We ran r2SCAN meta-GGA on TiO2 (Cmcm) and found that its unit cell volume (Z = 16) is 571.2 Å³.
When Mo3N2 (R-3c) is calculated with optB86b-vdW, the unit cell volume (hexagonal axes, Z = 6) is 339.3 Å³ and the volume per atom is 11.31 Å³.
We ran r2SCAN+D4 on CdZn4S3Se2 (R3m) and found that its volume of the unit cell (hexagonal axes) is 651.0 Å³ and its number of formula units Z is 3.
We ran r2SCAN meta-GGA on Sn5Ge11 (Pm) and found that its unit cell volume is 425.3 Å³ and its number of formula units Z is 1.
We ran r2SCAN meta-GGA on Pd5Ag4 (I4/mmm) and found that its volume of the conventional unit cell (Z = 2) is 285.4 Å³ and its volume per atom is 15.86 Å³.
When RhCu5 (Pm) is calculated with r2SCAN meta-GGA, the unit cell volume is 72.04 Å³, the number of atoms in the cell is 6 and the volume per atom is 12.01 Å³.
We ran HSE06 hybrid DFT on Cs2Pt3O4 (Fmmm) and found that its unit cell volume (36 atoms) is 760.3 Å³ and its volume per atom is 21.12 Å³.
We ran r2SCAN meta-GGA on PdSnF8 (C2/c) and found that its cell volume V is 536.0 Å³ and its number of formula units Z is 4.
When In2Si2O7 (P21/c) is calculated with r2SCAN meta-GGA, the volume of the unit cell is 261.1 Å³ and the number of formula units Z is 2.
When NaScTe2 (I4/mcm) is calculated with PET-OMat-S+D3(BJ) (machine-learned potential), the unit cell volume is 465.0 Å³ and the number of formula units Z is 4.
When Ti5CuNi2 (I4/mmm) is calculated with GGA-PBEsol, the unit-cell volume is 223.0 Å³, the number of formula units Z is 2 and the volume per atom is 13.94 Å³.
When rutile HfO2 (P42/mnm) is calculated with r2SCAN+rVV10, the unit-cell volume is 74.88 Å³, the number of formula units Z is 2 and the volume per atom is 12.48 Å³.